DFT results

r²SCAN gives trigonal CuBe$_{3}$GaO$_{5}$ [P3m1, #156] a magnetic moment of 0.00 μB per formula unit.
r²SCAN+rVV10 predicts that rhombohedral K$_{2}$Sc$_{2}$GeSe$_{5}$ [R3m, #160] has a total magnetic moment of 0.00 μB/formula unit.
r²SCAN gives tetragonal NbV$_{3}$Cr$_{4}$Al$_{4}$ [P4mm, #99] a total spin moment of 0.00 μB/formula unit.
r²SCAN predicts that Li2TiTeO6 [Pnn2] has a magnetic moment of 0.00 μB per formula unit.
r²SCAN predicts that SrZrN2 [P63/mmc] has a magnetic moment per formula unit of 0.00 μB.
GGA-PBE gives tetragonal CsVS$_{2}$ [I$\bar{4}$2d, #122] a total magnetic moment of 2.0 μB per formula unit.
r²SCAN predicts that orthorhombic ZrNb$_{6}$Zn [Pmmm, #47] has a magnetic moment of 0.00 μB/formula unit.
r²SCAN gives Er2NiBi2 [R3m] (remark: 4f moments left out) a total spin moment per formula unit of 0.00 μB.
r²SCAN+rVV10 predicts that orthorhombic cyclooctasulfur monoxide (S$_{8}$O) [Pca2$_{1}$, #29] has a magnetic moment of 0.00 μB/formula unit.
r²SCAN+rVV10 predicts that tetragonal CsNi$_{2}$Se$_{2}$ [I4/mmm, #139] (remark: the magnetic order is undecided) has a total magnetic moment of 2.41 μB/formula unit.
r²SCAN predicts that KRh2As2 [I4/mmm] has a total spin moment per formula unit of 0.00 μB.
revPBE predicts that trigonal MnNbP$_{2}$ [P$\bar{3}$m1, #164] (remark: another spin order may be lower) has a magnetic moment of 2.09 μB per formula unit.
r²SCAN predicts that tetragonal BaIr$_{2}$P$_{2}$ [I4/mmm, #139] has a total magnetic moment per formula unit of 0.00 μ_B.
r²SCAN predicts that trigonal SnV$_{2}$O$_{6}$ [P$\bar{3}$1m, #162] has a magnetic moment of 2.00 μB per formula unit.
r²SCAN predicts that rhombohedral aluminium phosphide (AlP) [R3m, #160] has a net moment per formula unit of 0.00 μB.
GGA-PBEsol gives tetragonal CoNiCu$_{3}$ [I4mm, #107] (remark: another spin order may be lower) a magnetic moment of 2.05 μB per formula unit.
r²SCAN gives NiMn2TiO6 [R3] a total magnetic moment of 6.0 μB/formula unit.
GGA-PBE gives SrScFeMnO6 [R3] (remark: another spin order may be lower) a total spin moment of 8.0 μB per formula unit.
GGA-PBEsol predicts that L21 Ni$_{2}$MnSn has a net magnetic moment of 3.94 μB per formula unit.
r²SCAN predicts that tetragonal Ti$_{10}$Mn$_{8}$FeRu [I4/mmm, #139] (remark: doubtful; another spin order may be lower) has a magnetic moment of 6.81 μB/formula unit.
MS-PBEl predicts that tetragonal LaMnTiSn$_{2}$ [I$\bar{4}$m2, #119] (remark: doubtful; another spin order may be lower) has a net magnetic moment of 1.95 μB per formula unit.
r²SCAN gives tetragonal YbBi$_{2}$O$_{4}$Br [P4/mmm, #123] a magnetic moment of 0.00 μB per formula unit.
r²SCAN predicts that orthorhombic Ta$_{3}$V [Cmmm, #65] has a total spin moment of 0.00 μB/formula unit.
r²SCAN predicts that monoclinic Be$_{2}$InGa$_{3}$Sn$_{2}$As$_{8}$ [P2, #3] has a total magnetization of 0.00 μB per formula unit.